Calculated properties

When strontium selenite (SrSeO3) [Pnma] is calculated with r2SCAN, the unit cell volume is 333.0 Å³ and the number of formula units Z is 4. We ran PBE on HfRuPdSi2 [I-4m2] and found that its unit-cell volume is 156.1 Å³, its number of atoms in the cell is 10 and its volume per atom is 15.61 Å³. We ran r2SCAN on Mg2Rh2BeZn [P4/mmm] and found that its unit cell volume is 84.96 Å³ and its number of atoms in the cell is 6. When Ni6AgAuZn4 [I4/mmm] is calculated with r2SCAN, the cell volume V (Z = 2) is 295.2 Å³. When hexagonal lanthanum(III) chloride [P6_3/m] is calculated with LDA, the volume of the unit cell is 199.3 Å³ and the number of formula units Z is 2. We ran r2SCAN on Sn2SeTe [R-3m] and found that its volume of the conventional unit cell (hexagonal axes) is 356.1 Å³ and its number of formula units Z is 3. We ran PBEsol on BaZnSn3 [I4mm] and found that its cell volume is 277.3 Å³, its number of atoms in the cell is 10 and its volume per atom is 27.73 Å³. We ran PBEsol on RhPt2 [Immm] and found that its unit-cell volume (Z = 2) is 87.11 Å³ and its volume per atom is 14.52 Å³. We ran SevenNet-l3i5 (machine-learned potential) on Ga2AlP3 [Imm2] and found that its cell volume V (12 atoms) is 249.7 Å³. When K2Np3O10 [I4/mmm] is calculated with r2SCAN, the unit cell volume is 444.3 Å³ and the number of formula units Z is 2. When Sr3PtBi2 [Pnma] is calculated with r2SCAN+rVV10, the cell volume V (24 atoms) is 786.7 Å³. We ran PET-OMAD-S (machine-learned potential) on MgHg2ZnS4 [P3m1] and found that its unit cell volume is 184.2 Å³ and its number of formula units Z is 1. When Cd3SeS2 [Imm2] is calculated with r2SCAN, the unit-cell volume (Z = 2) is 317.8 Å³. We ran HSE06 on Ni5Al4Ge [P4/mmm] and found that its volume of the unit cell (10 atoms) is 118.4 Å³. We ran PBEsol on CuAlPt2F12 [P-1] and found that its unit cell volume (Z = 1) is 198.6 Å³ and its volume per atom is 12.41 Å³. When K2Ni3Se4 [Fddd] is calculated with r2SCAN+rVV10, the cell volume V is 1621 Å³ and the number of atoms in the cell is 72. We ran SCAN+rVV10 on CsKIn2Pb2 [P4mm] and found that its volume of the conventional unit cell is 220.9 Å³, its number of formula units Z is 1 and its volume per atom is 36.81 Å³. When Co6GeSi [P4/mmm] is calculated with PBE, the conventional cell volume is 88.09 Å³ and the number of formula units Z is 1. When RbKAgP [P2_1/m] is calculated with PET-OMAD-S+D3(BJ) (machine-learned potential), the volume of the conventional unit cell (8 atoms) is 213.0 Å³ and the volume per atom is 26.62 Å³. When Ti2NbMoC4 [P2/m] is calculated with PBE, the unit cell volume is 83.72 Å³ and the number of atoms in the cell is 8. When cadmium metagermanate ilmenite is calculated with r2SCAN, the unit cell volume (hexagonal axes) is 339.6 Å³ and the number of atoms in the cell is 30. When Rb10Se4S [I4/m] is calculated with r2SCAN+rVV10, the volume of the conventional unit cell is 1244 Å³ and the number of formula units Z is 2. When SrMg6Y [P4/mmm] is calculated with HSE06, the volume of the conventional unit cell (8 atoms) is 223.2 Å³. When ordered LiAl0.5In0.5Te2 [I-4] is calculated with PET-OMat-S (machine-learned potential), the unit-cell volume (16 atoms) is 518.0 Å³. We ran r2SCAN on BaMn4O8 [I4/m] and found that its unit cell volume is 283.7 Å³ and its number of formula units Z is 2. We ran OFR2 on Sc2HfO2 [Immm] and found that its cell volume (Z = 2) is 133.3 Å³. When ordered KNa0.5Li1.5NiO2 [C222] is calculated with PET-OMat-S (machine-learned potential), the cell volume is 341.6 Å³, the number of atoms in the cell is 24 and the volume per atom is 14.23 Å³. When HfZr2NbO8 [P-4m2] is calculated with MACE-MPA-0 (machine-learned potential), the conventional cell volume is 136.9 Å³ and the number of atoms in the cell is 12. We ran PBEsol on Y3SiN [Pm-3m] and found that its volume of the conventional unit cell is 100.1 Å³ and its number of atoms in the cell is 5. When La3AgN3 [P4/mmm] is calculated with HSE06, the unit cell volume (Z = 1) is 129.3 Å³. We ran r2SCAN+rVV10 on CuBe2BS4 [Pmn2_1] and found that its unit-cell volume (Z = 2) is 227.0 Å³ and its volume per atom is 14.19 Å³. When ScTeI [Pmmn] is calculated with r2SCAN+D3, the cell volume V is 202.0 Å³ and the number of atoms in the cell is 6.